First-principles data

| formula | symmetry | system | functional | remark | result |
|---|---|---|---|---|---|
| CuAu-type copper indium sulfide | - | - | r2SCAN | - | lowest optical phonon frequency at Γ (imaginary shown as negative) 66.34 cm⁻¹ |
| hexagonal Hf2NSe | P6_3/mmc | - | SevenNet-0 (machine-learned potential) | - | lowest optical phonon frequency at Γ (imaginary shown as negative) 42.47 cm⁻¹ |
| monoclinic NiV5 | P2/m | - | HSE06 | - | lowest optical phonon frequency at Γ (imaginary shown as negative) 95.73 cm⁻¹ |
| cubic Ir3Nb | Pm-3m | uniaxial [110] strain of +3%, laterally clamped | r2SCAN | - | lowest optical phonon frequency at Γ (imaginary shown as negative) 109.5 cm⁻¹ |
| BiBr3 | C2/m | +1% biaxial strain in the (001) plane, other dimensions held | rVV10 | - | lowest optical phonon frequency at Γ (imaginary shown as negative) 32.70 cm⁻¹ |
| FrAuSe | Cmcm | on the lattice of FrAuS | PBEsol | - | lowest optical phonon frequency at Γ (imaginary shown as negative) 11.28 cm⁻¹ |
| tetragonal AlPdSrSi2 | I-4m2 | - | PBEsol | - | lowest optical phonon frequency at Γ (imaginary shown as negative) 83.81 cm⁻¹; ab-plane electron-phonon resistivity at 300 K 14.97 μΩ cm; c-axis ρe-ph at 300 K 23.05 μΩ cm; electron-phonon coupling constant λ 0.278; mean free path of electrons at 300 K 12.83 nm |
| cubic sodium hexafluorotantalate (NaTaF6) | Fm-3m | - | PET-MAD-S 1.6 (machine-learned potential) | - | lowest optical phonon frequency at Γ (imaginary shown as negative) 19.57 cm⁻¹ |
| orthorhombic AuPtRhHf | Pmmm | - | optB86b-vdW | - | lowest optical phonon frequency at Γ (imaginary shown as negative) 99.02 cm⁻¹ |
| rhombohedral Al2GaB2N5 | R3m | biaxial ε∥ = -1.5%, (0001) plane | r2SCAN | - | lowest optical phonon frequency at Γ (imaginary shown as negative) 113.4 cm⁻¹ |
| rhombohedral SnPb2Br6 | R-3m | under an applied pressure of 4 GPa | LDA | - | lowest optical phonon frequency at Γ (imaginary shown as negative) 28.42 cm⁻¹ |
| trigonal AcLi2NaP2 | P-3m1 | - | r2SCAN+D3(BJ) | - | lowest optical phonon frequency at Γ (imaginary shown as negative) 102.8 cm⁻¹; average high-frequency dielectric constant 8.391; long-wavelength index of refraction (isotropic average) 2.897 |
| cubic gallium niobate (GaNbO4) | F-43m | - | r2SCAN | - | lowest optical phonon frequency at Γ (imaginary shown as negative) 11.44 cm⁻¹; average high-frequency dielectric constant 2.351; long-wavelength index of refraction (isotropic average) 1.533; birefringence (ne − no) 0.000 |
| rhombohedral sodium bismuth sulfide (NaBiS2) | R-3m | at the lattice parameters of CuBiS2 | r2SCAN+D4 | - | lowest optical phonon frequency at Γ (imaginary shown as negative) -161.4 cm⁻¹; average high-frequency dielectric constant 6.828; long-wavelength index of refraction (isotropic average) 2.613; birefringence (ne − no) -1.005 |
| Hg2Zn3S2Se3 | Imm2 | - | Stillinger-Weber (force field) | - | lowest optical phonon frequency at Γ (imaginary shown as negative) 39.47 cm⁻¹ |
| L12 AuAg3 | Pm-3m | - | PBEsol | - | lowest optical phonon frequency at Γ (imaginary shown as negative) 103.9 cm⁻¹ |
| cubic TiZr3O | Pm-3m | - | SevenNet-l3i5 (machine-learned potential) | - | lowest optical phonon frequency at Γ (imaginary shown as negative) 96.10 cm⁻¹ |
| monoclinic MoMn5 | C2/m | - | r2SCAN | doubtful | lowest optical phonon frequency at Γ (imaginary shown as negative) 87.14 cm⁻¹ |
| B19 MoIr | Pmma | +2% biaxial strain in the (001) plane, other dimensions held | vdW-DF2 | doubtful: differences from other cells or methods may come from unequal k-meshes, smearings or other settings | lowest optical phonon frequency at Γ (imaginary shown as negative) 28.70 cm⁻¹ |
| rhombohedral In5N4P | R3m | - | PET-OMat-S (machine-learned potential) | - | lowest optical phonon frequency at Γ (imaginary shown as negative) 39.13 cm⁻¹ |
| delta-SnAu | - | [11-20] axis strained uniaxially by +1% | SOGGA | doubtful: the k-mesh, or the interpolation on it, may be too coarse | lowest optical phonon frequency at Γ (imaginary shown as negative) 55.70 cm⁻¹ |
| Au4AgSn | Cmmm | - | PBEsol | - | lowest optical phonon frequency at Γ (imaginary shown as negative) -31.06 cm⁻¹ |
| rhombohedral SnNi2Sb | R-3m | at the lattice parameters of Au2SnSb | HSE06 | - | lowest optical phonon frequency at Γ (imaginary shown as negative) -92.36 cm⁻¹ |
| hexagonal LaFBr2 | P6_3/mmc | - | PET-MAD-S 1.6+D3(BJ) (machine-learned potential) | - | lowest optical phonon frequency at Γ (imaginary shown as negative) 19.32 cm⁻¹ |
| HfTiSi | P4/nmm | +1.6% uniaxial strain along [110] | HSE06 | - | lowest optical phonon frequency at Γ (imaginary shown as negative) 106.1 cm⁻¹ |
| Mg2ZrIn | P4/mmm | - | SOGGA11 | - | lowest optical phonon frequency at Γ (imaginary shown as negative) 123.7 cm⁻¹ |
| tetragonal SnAl2S | I-42d | - | PBEsol | - | lowest optical phonon frequency at Γ (imaginary shown as negative) 61.97 cm⁻¹ |
| monoclinic Zn2HgCd3Te6 | Cm | (100)-plane biaxial strain: +3%, cell clamped out of plane | PBEsol | - | lowest optical phonon frequency at Γ (imaginary shown as negative) 27.78 cm⁻¹ |
| tetragonal Li2AgPS4 | I-42m | [100]–[001] shear strain: +4.5% | r2SCAN | - | lowest optical phonon frequency at Γ (imaginary shown as negative) 52.69 cm⁻¹ |
| Be2CdHgSe4 | I-4 | - | PBEsol | - | lowest optical phonon frequency at Γ (imaginary shown as negative) 45.77 cm⁻¹; average high-frequency dielectric constant 7.972; Tr(κL)/3 at 300 K 3.420 W m⁻¹ K⁻¹; 300 K lattice thermal conductivity (LTC) transverse to the c axis 3.671 W m⁻¹ K⁻¹; c-axis lattice thermal conductivity at 300 K 2.919 W m⁻¹ K⁻¹; isotopically pure lattice thermal conductivity κ_pure at 300 K, averaged over x, y and z 3.470 W m⁻¹ K⁻¹ |
| trigonal Au2LaSrP2 | P-3m1 | [11-20] axis strained uniaxially by -3.6% | PET-OMAD-S (machine-learned potential) | - | lowest optical phonon frequency at Γ (imaginary shown as negative) 62.60 cm⁻¹ |
| orthorhombic Zn2AsN3 | Cmc2_1 | - | PET-OMAD-S (machine-learned potential) | - | lowest optical phonon frequency at Γ (imaginary shown as negative) 110.2 cm⁻¹ |